DFT results

[r²SCAN] La2Mo5O2N7 (P4/mmm): shear modulus μ = 146 GPa, elastic modulus (E) = 369 GPa
[PBE] Pr2Cr2Si4C (Cmmm): shear modulus μ = 86.3 GPa, elastic modulus (E) = 211 GPa
[r2SCAN+rVV10] SO3 (P21/c): shear modulus μ = 11 GPa, elastic modulus (E) = 28 GPa
[r²SCAN] β-BaZn2As2 (I4/mmm): shear modulus μ = 28 GPa, elastic modulus (E) = 71 GPa
[r²SCAN] Ag5Sn (R32): shear modulus μ = 21 GPa, elastic modulus (E) = 58 GPa
[r2SCAN+rVV10] Cs2UO4 (I4/mmm): shear modulus μ = 26 GPa, elastic modulus (E) = 67 GPa
[r2SCAN+U] O3-LiFeO2: shear modulus μ = 79.2 GPa, elastic modulus (E) = 198 GPa
[r²SCAN] MgCu2-type YNi2: shear modulus μ = 50.6 GPa, elastic modulus (E) = 134 GPa
[r2SCAN+rVV10] RbAu (Pm-3m): shear modulus μ = 10 GPa, elastic modulus (E) = 26 GPa
[r²SCAN] LiLuCo2B8 (Amm2): shear modulus μ = 175.4 GPa
[r²SCAN] W7Al2 (P-3m1): shear modulus μ = 101 GPa, elastic modulus (E) = 268 GPa
[r²SCAN] YNiBi2 (P4/nmm): shear modulus μ = 16 GPa, elastic modulus (E) = 44 GPa
[r²SCAN] PbF4 (I4/mmm): shear modulus μ = 28 GPa, elastic modulus (E) = 70 GPa
[r²SCAN] RbAuTe (P63/mmc): shear modulus μ = 16 GPa, elastic modulus (E) = 40 GPa
[r2SCAN+rVV10] RbMgI3 (R-3): shear modulus μ = 6.6 GPa, elastic modulus (E) = 17.5 GPa
[PBE] Ti2Nb3 (I4/mmm): shear modulus μ = 17 GPa, elastic modulus (E) = 48 GPa